DFT results

PtLi2P [R3m, #160]; DFT-r2SCAN; unit cell volume (hexagonal axes) 176.0 Å³; number of atoms in the cell 12
AlGa4N4As [I-4m2, #119]; HISS+SOC; unit cell volume (20 atoms) 254.5 Å³; volume per atom 12.73 Å³
NbN [Fm-3m, #225]; DFT-r2SCAN; unit cell volume 85.84 Å³; number of formula units Z 4
1T-TiSe2 [P-3m1, #164]; r2SCAN+D3(BJ); unit cell volume (3 atoms) 65.34 Å³; volume per atom 21.78 Å³
CdZn2Te3 [I-4m2]; DFT-r2SCAN; unit cell volume (12 atoms) 368.4 Å³
AlAu2BO4 [I-4, #82]; DFT-r2SCAN; unit cell volume (Z = 2) 177.4 Å³; volume per atom 11.09 Å³
Cr2P [Fm-3m, #225]; OFR2; unit cell volume 159.3 Å³; number of formula units Z 4; volume per atom 13.28 Å³
FeBaC2O6 [R-3c, #167]; PBE+U; unit cell volume (hexagonal axes, Z = 6) 787.2 Å³
GaLuO3 [P63/mmc, #194]; DFT-PBE; unit cell volume 123.8 Å³; number of formula units Z 2
ZnAt2 [P42/nmc, #137]; HSE06+D3; unit cell volume 243.3 Å³; number of formula units Z 2
MnCa2O3 [Immm, #71]; MACE-MPA-0 (machine-learned potential); unit cell volume (Z = 2) 158.3 Å³; volume per atom 13.19 Å³
TiOBr [Pmmn, #59]; r2SCAN+D3(BJ); unit cell volume 107.0 Å³; number of formula units Z 2